According to GGA-PBEsol, VNbCN (C2/m) (at 12 GPa) has a volume of 9.5 Å³/atom.